crystal, symmetry, functional, Fermi-level density of states [per eV per atom]
LaPtAlGe2, I4mm, r²SCAN, 0.38
Mo4NbW, "C2/m, #12", r²SCAN, 0.48
Mg9Sc11Zn4, "Cmmm, #65", r²SCAN, 0.81